First-principles data

crystal & symmetry & method & conventional cell volume [Å³] & number of formula units Z \\
\hline
Li2GaAlO4 & I-4, tetragonal & TM & 165.9 & 2 \\